At the r2SCAN+D3(BJ) level, HRhO2 (Pmn21, orthorhombic) shows a unit-cell volume of 74.73 Å³ and a number of formula units Z of 2.
According to optB86b-vdW, Sr3CaN2Cl2 (Cm, monoclinic) has a unit-cell volume of 346.7 Å³ and a number of formula units Z of 2.
At the DFT (r2SCAN) level, LaYGa2 (P4/mmm) shows a unit-cell volume of 98.74 Å³, a number of formula units Z of 1 and a volume per atom of 24.69 Å³.
According to DFT (r2SCAN), ZnGe2P2 (P1, triclinic) has a unit-cell volume (20 atoms) of 409.8 Å³ and a volume per atom of 20.49 Å³.
At the optB88-vdW level, Hf2TiC2 (R-3m, rhombohedral) shows a unit-cell volume (hexagonal axes) of 209.3 Å³ and a number of formula units Z of 3.
According to BLYP, Zr6BSnSi (P-6, hexagonal) has a unit-cell volume (9 atoms) of 185.9 Å³.
At the DFT (PBEsol) level, In2AsSb (P4/mmm, tetragonal) shows a unit-cell volume of 100.7 Å³ and a number of formula units Z of 1.
At the r2SCAN+rVV10 level, Ba15FeP48 (P1) shows a unit-cell volume of 1582 Å³ and a number of formula units Z of 1.
According to DFT (PBEsol), Rb2UO4 (I4/mmm) has a unit-cell volume (Z = 2) of 260.8 Å³.
According to DFT (r2SCAN), In4AlSb5 (I-4, tetragonal) has a unit-cell volume of 678.6 Å³ and a number of formula units Z of 2.
According to DFT (r2SCAN), rock-salt SrO (Fm-3m, cubic) has a unit-cell volume of 138.2 Å³ and a number of atoms in the cell of 8.
According to vdW-DF3-opt2, tetragonal CeC2 has a unit-cell volume of 88.08 Å³ and a number of atoms in the cell of 6.